Computed values

HSE06 + SOC gives mobile holes (h⁺) in strontium dialuminate (C2/c, monoclinic) a maximum power factor per unit relaxation time (PF/τ) at 300 K of 15 ×10¹⁰ W/(m K² s), a maximum power factor per unit relaxation time (PF/τ) at 600 K of 20 ×10¹⁰ W/(m K² s) and a maximum power factor per unit relaxation time (PF/τ) at 900 K of 23 ×10¹⁰ W/(m K² s).
r²SCAN + SOC gives conduction electrons in Cu$_2$La$_2$O$_2$TeSe (P4mm, tetragonal) a maximum power factor per unit relaxation time (PF/τ) at 300 K of 6.0 ×10¹⁰ W/(m K² s), a maximum power factor per unit relaxation time (PF/τ) at 600 K of 22 ×10¹⁰ W/(m K² s) and a maximum power factor per unit relaxation time (PF/τ) at 900 K of 39 ×10¹⁰ W/(m K² s).
HSE06 + SOC gives conduction electrons in dimagnesium silicate (Cmc2$_1$, orthorhombic) a maximum power factor per unit relaxation time (PF/τ) at 300 K of 2.6 ×10¹⁰ W/(m K² s), a maximum power factor per unit relaxation time (PF/τ) at 600 K of 7.2 ×10¹⁰ W/(m K² s) and a maximum power factor per unit relaxation time (PF/τ) at 900 K of 13 ×10¹⁰ W/(m K² s).
r²SCAN + SOC predicts that holes in Sb8Se9S3 (P-1) (remark: The undoped crystal's own electrons and holes change the coefficient by 10 μV/K or more up to 10¹⁸ per cm³ at 900 K, and the second set's often at heavier doping and lower temperature too. Those values hang on the gap, and on giving electrons and holes the same relaxation time. r2SCAN usually makes a gap too narrow. In the DFT code and without spin-orbit coupling, HSE06 gives these bands a gap of 1.48 eV) has a maximum power factor per unit relaxation time (PF/τ) at 300 K of 9.3 ×10¹⁰ W/(m K² s), a maximum power factor per unit relaxation time (PF/τ) at 600 K of 15 ×10¹⁰ W/(m K² s) and a maximum power factor per unit relaxation time (PF/τ) at 900 K of 18 ×10¹⁰ W/(m K² s).
HSE06 + SOC predicts that conduction electrons in potassium biselenite (P$\bar{1}$, triclinic) has a maximum power factor per unit relaxation time (PF/τ) at 300 K of 11 ×10¹⁰ W/(m K² s), a maximum power factor per unit relaxation time (PF/τ) at 600 K of 25 ×10¹⁰ W/(m K² s) and a maximum power factor per unit relaxation time (PF/τ) at 900 K of 37 ×10¹⁰ W/(m K² s).
HSE06 + SOC predicts that conduction electrons in Bi$_2$Ir (P2$_1$/c, monoclinic) has a maximum PF/τ at 300 K with a Seebeck coefficient of at least 100 μV/K in magnitude of 2.2 ×10¹⁰ W/(m K² s) and a maximum PF/τ at 600 K with a Seebeck coefficient of at least 100 μV/K in magnitude of 39 ×10¹⁰ W/(m K² s).
HSE06 + SOC predicts that mobile holes (h⁺) in Ge$_2$TeS$_2$ (Cc, monoclinic) has a maximum PF/τ at 300 K with a Seebeck coefficient of at least 100 μV/K in magnitude of 8.6 ×10¹⁰ W/(m K² s).
r²SCAN + SOC gives mobile holes (h⁺) in SnTiZr$_2$O$_8$ (P2, monoclinic) a maximum power factor per unit relaxation time (PF/τ) at 300 K of 18 ×10¹⁰ W/(m K² s), a maximum power factor per unit relaxation time (PF/τ) at 600 K of 29 ×10¹⁰ W/(m K² s) and a maximum power factor per unit relaxation time (PF/τ) at 900 K of 32 ×10¹⁰ W/(m K² s).
HSE06 + SOC predicts that mobile holes (h⁺) in silver metaniobate (Cmcm, orthorhombic) has a maximum power factor per unit relaxation time (PF/τ) at 300 K of 24 ×10¹⁰ W/(m K² s), a maximum power factor per unit relaxation time (PF/τ) at 600 K of 37 ×10¹⁰ W/(m K² s) and a maximum power factor per unit relaxation time (PF/τ) at 900 K of 37 ×10¹⁰ W/(m K² s).
r²SCAN + SOC gives conduction electrons in strontium boride (Pm$\bar{3}$m, cubic) (remark: The undoped crystal's own electrons and holes change the coefficient by 10 μV/K or more up to 10¹⁹ per cm³ at 300 K, up to 10²⁰ at 600 K and up to 10²⁰ at 900 K, and the second set's often at heavier doping and lower temperature too. Those values, of which some even have their sign reversed, hang on the gap, and on giving electrons and holes the same relaxation time. r2SCAN usually makes a gap too narrow. HSE06 gives these bands a gap of 0.41 eV) a maximum PF/τ at 300 K with a Seebeck coefficient of at least 100 μV/K in magnitude of 6.3 ×10¹⁰ W/(m K² s), a maximum PF/τ at 600 K with a Seebeck coefficient of at least 100 μV/K in magnitude of 17 ×10¹⁰ W/(m K² s) and a maximum PF/τ at 900 K with a Seebeck coefficient of at least 100 μV/K in magnitude of 30 ×10¹⁰ W/(m K² s).
HSE06 + SOC gives holes in BaMg4Si3 (P4/mmm) a maximum power factor per unit relaxation time (PF/τ) at 300 K of 18 ×10¹⁰ W/(m K² s), a maximum power factor per unit relaxation time (PF/τ) at 600 K of 48 ×10¹⁰ W/(m K² s) and a maximum power factor per unit relaxation time (PF/τ) at 900 K of 68 ×10¹⁰ W/(m K² s).
r²SCAN + SOC gives holes in MgZnTe2 (I-42d) a maximum power factor per unit relaxation time (PF/τ) at 300 K of 6.8 ×10¹⁰ W/(m K² s), a maximum power factor per unit relaxation time (PF/τ) at 600 K of 20 ×10¹⁰ W/(m K² s) and a maximum power factor per unit relaxation time (PF/τ) at 900 K of 36 ×10¹⁰ W/(m K² s).
HSE06 + SOC gives electrons in monoclinic WO3 (P21/c) a maximum power factor per unit relaxation time (PF/τ) at 300 K of 13 ×10¹⁰ W/(m K² s), a maximum power factor per unit relaxation time (PF/τ) at 600 K of 28 ×10¹⁰ W/(m K² s) and a maximum power factor per unit relaxation time (PF/τ) at 900 K of 43 ×10¹⁰ W/(m K² s).
r²SCAN + SOC gives mobile holes (h⁺) in Rb$_2$PdN$_2$O$_4$Cl$_2$ (Cmce, orthorhombic) a maximum power factor per unit relaxation time (PF/τ) at 300 K of 14 ×10¹⁰ W/(m K² s), a maximum power factor per unit relaxation time (PF/τ) at 600 K of 27 ×10¹⁰ W/(m K² s) and a maximum power factor per unit relaxation time (PF/τ) at 900 K of 34 ×10¹⁰ W/(m K² s).
HSE06 + SOC predicts that electrons in AgPdRhO4 (Imma) has a maximum power factor per unit relaxation time (PF/τ) at 300 K of 15 ×10¹⁰ W/(m K² s), a maximum power factor per unit relaxation time (PF/τ) at 600 K of 34 ×10¹⁰ W/(m K² s) and a maximum power factor per unit relaxation time (PF/τ) at 900 K of 47 ×10¹⁰ W/(m K² s).
HSE06 + SOC gives electrons in BiCuS2 (Pnma) a maximum power factor per unit relaxation time (PF/τ) at 300 K of 22 ×10¹⁰ W/(m K² s), a maximum power factor per unit relaxation time (PF/τ) at 600 K of 49 ×10¹⁰ W/(m K² s) and a maximum power factor per unit relaxation time (PF/τ) at 900 K of 69 ×10¹⁰ W/(m K² s).